First-principles data

At the DFT-r2SCAN level, Sn4NiLa2 [Amm2] shows an elastic stiffness constant C44 of 39.4 GPa, an elastic stiffness constant C55 of 43.8 GPa and an elastic stiffness constant C66 of 47.2 GPa.

At the DFT-r2SCAN level, Ti5CO2N2 [R-3m] shows an elastic stiffness constant C11 of 450 GPa, an elastic stiffness constant C12 of 139 GPa, an elastic stiffness constant C13 of 170 GPa, an elastic stiffness constant C33 of 414 GPa, an elastic stiffness constant C44 of 156 GPa and an elastic stiffness constant C14 of 28.0 GPa.

According to DFT-r2SCAN, Mg5YSr4 [P4/mmm] has an elastic stiffness constant C11 of 33.6 GPa, an elastic stiffness constant C12 of 19.6 GPa, an elastic stiffness constant C13 of 18.8 GPa, an elastic stiffness constant C33 of 32.6 GPa, an elastic stiffness constant C44 of 23.7 GPa and an elastic stiffness constant C66 of 24.8 GPa.

At the DFT-r2SCAN level, CaMnCoP2 [I-4m2] shows an elastic stiffness constant C11 of 163 GPa, an elastic stiffness constant C12 of 39.9 GPa, an elastic stiffness constant C13 of 36.0 GPa, an elastic stiffness constant C33 of 63.0 GPa, an elastic stiffness constant C44 of 27.2 GPa and an elastic stiffness constant C66 of 70.8 GPa.

According to r²SCAN+rVV10, C10H12O3N2 [P1] has an elastic stiffness constant C11 of 31.7 GPa, an elastic stiffness constant C12 of 11.5 GPa, an elastic stiffness constant C13 of 3.1 GPa, an elastic stiffness constant C22 of 19.2 GPa, an elastic stiffness constant C23 of 6.0 GPa and an elastic stiffness constant C33 of 25.7 GPa.

At the r²SCAN+U level, Ni2Co(PO4)2 [P21] shows an elastic stiffness constant C44 of 69.6 GPa, an elastic stiffness constant C55 of 55.2 GPa, an elastic stiffness constant C66 of 52.8 GPa, an elastic stiffness constant C15 of -25.6 GPa, an elastic stiffness constant C25 of -16.8 GPa and an elastic stiffness constant C35 of -18.7 GPa.

At the DFT-r2SCAN level, Y3MnAu5 [R-3] shows an elastic stiffness constant C11 of 140 GPa, an elastic stiffness constant C12 of 79.1 GPa, an elastic stiffness constant C13 of 77.9 GPa, an elastic stiffness constant C33 of 145 GPa, an elastic stiffness constant C44 of 25.1 GPa and an elastic stiffness constant C14 of -1.6 GPa.

At the r²SCAN+rVV10 level, C18H15Cl6NO5 [P1] shows an elastic stiffness constant C45 of 4.1 GPa, an elastic stiffness constant C46 of -0.9 GPa and an elastic stiffness constant C56 of -1.8 GPa.

At the DFT-r2SCAN level, Ca3Mg2Pt3In [Amm2] shows an elastic stiffness constant C11 of 99.5 GPa, an elastic stiffness constant C12 of 57.4 GPa, an elastic stiffness constant C13 of 62.2 GPa, an elastic stiffness constant C22 of 107 GPa, an elastic stiffness constant C23 of 48.3 GPa and an elastic stiffness constant C33 of 111 GPa.

At the r²SCAN+U level, tavorite LiFeSO4F shows an elastic stiffness constant C24 of 9.8 GPa, an elastic stiffness constant C25 of -2.4 GPa, an elastic stiffness constant C26 of -12.4 GPa, an elastic stiffness constant C34 of -3.9 GPa, an elastic stiffness constant C35 of -6.2 GPa and an elastic stiffness constant C36 of -4.6 GPa.

At the DFT-r2SCAN level, BaBi6O4(AsO4)4 [P-1] shows an elastic stiffness constant C45 of 1.2 GPa, an elastic stiffness constant C46 of 0.4 GPa and an elastic stiffness constant C56 of 3.1 GPa.

According to r²SCAN+rVV10, monoclinic SF6 has an elastic stiffness constant C46 of -1.5 GPa.

According to r²SCAN and HSE06, CaYO4 [Cm] has an elastic stiffness constant C11 of 181 GPa, an elastic stiffness constant C12 of 97.9 GPa, an elastic stiffness constant C13 of 51.5 GPa, an elastic stiffness constant C22 of 151 GPa, an elastic stiffness constant C23 of 44.1 GPa and an elastic stiffness constant C33 of 114 GPa.

At the DFT-r2SCAN level, AlTi3 [I4/mmm] shows an elastic stiffness constant C11 of 158 GPa, an elastic stiffness constant C12 of 93.2 GPa, an elastic stiffness constant C13 of 82.6 GPa, an elastic stiffness constant C33 of 163 GPa, an elastic stiffness constant C44 of 95.5 GPa and an elastic stiffness constant C66 of 103 GPa.

At the r²SCAN+rVV10 level, Nb3SrSe6 [P63/mcm] shows an elastic stiffness constant C11 of 133 GPa, an elastic stiffness constant C12 of 37.9 GPa, an elastic stiffness constant C13 of 26.5 GPa, an elastic stiffness constant C33 of 86.6 GPa and an elastic stiffness constant C44 of 24.1 GPa.

According to DFT-r2SCAN, Pr2Co2Al [Immm] has an elastic stiffness constant C11 of 116 GPa, an elastic stiffness constant C12 of 53.7 GPa, an elastic stiffness constant C13 of 47.6 GPa, an elastic stiffness constant C22 of 107 GPa, an elastic stiffness constant C23 of 55.7 GPa and an elastic stiffness constant C33 of 93.2 GPa.

At the DFT-r2SCAN level, Cr2NiS4 [C2/m] shows an elastic stiffness constant C44 of 70.8 GPa, an elastic stiffness constant C55 of 59.1 GPa, an elastic stiffness constant C66 of 38.9 GPa, an elastic stiffness constant C15 of -4.9 GPa, an elastic stiffness constant C25 of 15.7 GPa and an elastic stiffness constant C35 of 7.7 GPa.

According to DFT-r2SCAN, Ga8Ag2Cu [Immm] has an elastic stiffness constant C44 of 13.0 GPa, an elastic stiffness constant C55 of 24.4 GPa and an elastic stiffness constant C66 of 12.9 GPa.

At the r²SCAN+U level, CrP3O9 [Cc] shows an elastic stiffness constant C11 of 139 GPa, an elastic stiffness constant C12 of 43.2 GPa, an elastic stiffness constant C13 of 20.7 GPa, an elastic stiffness constant C22 of 153 GPa, an elastic stiffness constant C23 of 48.6 GPa and an elastic stiffness constant C33 of 112 GPa.

According to r²SCAN+U, SnFeLaSrO6 [Pc] has an elastic stiffness constant C46 of 3.7 GPa.

At the DFT-r2SCAN level, AlInZnS4 [I-4] shows an elastic stiffness constant C16 of -2.0 GPa.

At the DFT-r2SCAN level, Rb2GeB4O9 [P21] shows an elastic stiffness constant C44 of 29.8 GPa, an elastic stiffness constant C55 of 24.7 GPa, an elastic stiffness constant C66 of 31.5 GPa, an elastic stiffness constant C15 of 9.1 GPa, an elastic stiffness constant C25 of -0.7 GPa and an elastic stiffness constant C35 of -8.8 GPa.

At the DFT-r2SCAN level, Al2Ta3Si4 [C2] shows an elastic stiffness constant C44 of 112 GPa, an elastic stiffness constant C55 of 100 GPa, an elastic stiffness constant C66 of 149 GPa, an elastic stiffness constant C15 of -3.8 GPa, an elastic stiffness constant C25 of -2.4 GPa and an elastic stiffness constant C35 of 5.0 GPa.

At the DFT-r2SCAN level, ZnPd2AuO6 [Cmmm] shows an elastic stiffness constant C44 of 0.9 GPa, an elastic stiffness constant C55 of 60.0 GPa and an elastic stiffness constant C66 of 101 GPa.

According to r²SCAN+rVV10, Bi2Y4AsS [P2/m] has an elastic stiffness constant C46 of 18.2 GPa.

At the DFT-r2SCAN level, Sc6Ge2AsTe3 [C2/m] shows an elastic stiffness constant C44 of 67.9 GPa, an elastic stiffness constant C55 of 45.1 GPa, an elastic stiffness constant C66 of 40.2 GPa, an elastic stiffness constant C15 of 12.5 GPa, an elastic stiffness constant C25 of -6.3 GPa and an elastic stiffness constant C35 of -4.7 GPa.

At the DFT-r2SCAN level, GaAu3Mg4 [P4/mmm] shows an elastic stiffness constant C11 of 99.9 GPa, an elastic stiffness constant C12 of 72.1 GPa, an elastic stiffness constant C13 of 71.2 GPa, an elastic stiffness constant C33 of 85.3 GPa, an elastic stiffness constant C44 of 51.5 GPa and an elastic stiffness constant C66 of 48.8 GPa.

At the DFT-r2SCAN level, AuPt2RhBa6 [R3] shows an elastic stiffness constant C15 of 1.5 GPa.

According to DFT-r2SCAN, Ga4Pt3NiLa2 [P-4m2] (remark: elastically unstable) has an elastic stiffness constant C11 of 163 GPa, an elastic stiffness constant C12 of 89.9 GPa, an elastic stiffness constant C13 of 114 GPa, an elastic stiffness constant C33 of 151 GPa, an elastic stiffness constant C44 of 14.9 GPa and an elastic stiffness constant C66 of -4.0 GPa.

At the r²SCAN+rVV10 level, Zn(NH3)CO3 [Pna21] shows an elastic stiffness constant C11 of 39.3 GPa, an elastic stiffness constant C12 of 18.4 GPa, an elastic stiffness constant C13 of 14.5 GPa, an elastic stiffness constant C22 of 60.9 GPa, an elastic stiffness constant C23 of 28.7 GPa and an elastic stiffness constant C33 of 27.3 GPa.

According to r²SCAN+rVV10, Sr2P2Se6 [P21/c] has an elastic stiffness constant C46 of -2.9 GPa.

According to DFT-r2SCAN, Al11RuCa [C2/m] has an elastic stiffness constant C46 of -5.0 GPa.